Calculated properties

V2Al in #139 | PBEsol | volume 13.8 Å³/atom